## Ba2CoCuN2 (Pmmm)
DFT (PBEsol) results
formation energy: -0.40 eV per atom

## Ag₃SiSe₄ (No. 31)
r²SCAN+rVV10 results
mean Bader charge on silver atoms: 0.35 e
mean Bader charge on silicon atoms: 2.19 e
mean Bader charge on selenium atoms: -0.81 e

## Cr₃Ge₀.₂₅Ir₀.₇₅ (No. 223), configurationally random alloy
r2SCAN meta-GGA results
mean magnitude of ms(Cr) inside atomic spheres: 2.25 μB

## NbFeNaS₃ (No. 11)
r²SCAN + spin-orbit coupling results
orbital moment μL of Fe for b-axis magnetisation: 0.045 μB
orbital moment μL of Nb for b-axis magnetisation: -0.024 μB
m_orb(Fe) for M ∥ [1 0 −0.04]: 0.041 μB
m_orb(Nb) for M ∥ [1 0 −0.04]: -0.022 μB

## InPt₂Zr₂Sb (No. 122), for T = 300 K
r2SCAN meta-GGA results
a-axis lattice thermal conductivity of a single 100 nm grain: 7.4 W/m-K
phonon thermal conductivity in the b direction inside one 100 nm grain: 7.4 W/m-K
lattice thermal conductivity κL of an individual 100 nm crystallite along the c axis: 6.7 W/m-K

## rock-salt HfN
r2SCAN meta-GGA results
DOS at EF with SOC: 0.29 per eV per atom
E_coh (SOC): 7.28 eV per atom
lab value: cohesive energy 371 kcal/mol

## Rb3CdB5O10 (P21/c)
r2SCAN meta-GGA results
electron effective mass in a direction tilted 13 degrees from the c axis: 0.56 m0
effective mass of electrons at an angle of 13° to the normal of the (100) plane: 0.59 m0
electron effective mass along the b axis: 0.64 m0

## Na2Cu2SeTe (P-6m2)
r²SCAN+D3(BJ) results
remark: doubtful: the gap is so narrow that the bands may be crossed or inverted
theoretical direct band gap: 0.069 eV

## K6O2S (C2/m)
r²SCAN+rVV10 shifted to the HSE06 gap results
theoretical energy difference ΔE (absorption onset minus band gap): 0.20 eV
absorption threshold for vertical transitions at α = 10 μm⁻¹: 2.98 eV
α at 589 nm (direct transitions only): 2.3 per μm
ideal solar conversion efficiency of a 0.5 micron thick PV cell without phonon-assisted absorption: 20.9 %

## PaTaMn2H6 (R-3m)
r2SCAN meta-GGA results
DOS at EF with SOC: 0.05 per eV per atom

## Y₅Ge₂Sb (No. 140)
r2SCAN meta-GGA results
μ_Ge: -0.04 μB
μ_Sb: -0.05 μB

## LiAcAgGe2 (I-4m2)
r2SCAN meta-GGA results
cell volume per atom: 21.6 Å^3/atom

## BiSnTi (No. 70)
r2SCAN meta-GGA results
bulk modulus K: 82 GPa

## Mg2SiO4 (Fd-3m), Mg vacancy
r²SCAN with HSE06 band edges results
no. of unpaired e⁻ (charge -1): 1
no. of unpaired e⁻ (charge -2): 0.00

## 4H-SiC (No. 186), P replacing C neighboring a F interstitial defect
HSE06 hybrid DFT results
remark: P_C–F_i(+2) is lower with its parts further apart; shallow levels aren't counted
highest charge state in which the defect is stable: 2 e

## Mg₃LaSb₃ (No. 148), n-type conduction
HSE06 + spin-orbit coupling results
Seebeck coefficient at 900 K and a carrier concentration of 1e+18 cm⁻³: -570 μV/K
Seebeck coefficient at 900 K and a carrier concentration of 1e+19 cm⁻³: -511 μV/K
Seebeck coefficient at 900 K and a carrier concentration of 1e+20 cm⁻³: -315 μV/K
Seebeck coefficient at 900 K and a carrier concentration of 1e+21 cm⁻³: -122 μV/K

## Mo₀.₇₅W₀.₂₅Te₂/PbI₂ vdW heterojunction
r²SCAN+rVV10 with HSE06 band edges results
remark: this method failed a lab check: barrier for holes
valence band offset Ev(PbI₂) − Ev(Mo₀.₇₅W₀.₂₅Te₂): -1.792 eV

## Ir₂TiHfCa (No. 119)
r2SCAN meta-GGA results
remark: metallic, and in good metals electrons carry most of the heat
ratio of bulk to shear moduli (K/G): 4.16
longitudinal wave velocity: 4.09 km s⁻¹
shear sound velocity: 1.75 km s⁻¹
average speed of sound: 1.97 km s⁻¹
TD: 214 K
theoretical minimum κL: 0.56 W/m-K

## (301) BeSeO₄ surface (No. 82)
r2SCAN meta-GGA results
remark: may be polar
specific surface energy: 0.67 J m-2

## NbAg₃Se₂S₂ (No. 35), Se antisite on the S site, in the growth limit that most favours this defect
r²SCAN+rVV10 with HSE06 band edges results
remark: Its formation energy is below zero at every Fermi level, so either the crystal takes up this defect in bulk, or a competing phase that would limit it isn't listed
formation energy at the VBM for charge state 0: -0.12 eV

## amorphous SiMgON (31.9 at.% Si, 11.8 at.% Mg, 17.4 at.% O and 38.8 at.% N)
r²SCAN+rVV10 results
remark: a learned potential made the glass; this method failed its lab check; its conductivities tend to be low
thermal conductivity (Allen-Feldman, 600 K): 1.57 W/m-K

## high-temperature GeSe₂, n-type conduction
HSE06 hybrid DFT results
Seebeck coefficient at 900 K and a carrier concentration of 1e+18 cm⁻³: -648 μV/K
Seebeck coefficient at 900 K and a carrier concentration of 1e+19 cm⁻³: -449 μV/K
Seebeck coefficient at 900 K and a carrier concentration of 1e+20 cm⁻³: -253 μV/K
Seebeck coefficient at 900 K and a carrier concentration of 1e+21 cm⁻³: -77 μV/K

## W₂BiO₂Cl₈ (No. 2)
r²SCAN+U+rVV10 results
cell volume per atom: 24.5 Å^3/atom

## VHBr4 (C2/c)
r²SCAN+U+rVV10 results
in-plane effective electron mass m*e,∥: 7.0 m0
electron DOS mass mde: 9.0 m0
effective conduction band density of states (300 K): 6.8e+20 per cm³
CB1–CB2 separation within the CBM spin channel: 0.00 eV
spin splitting between the conduction band edges: 1.29 eV
mh: 2.3 m0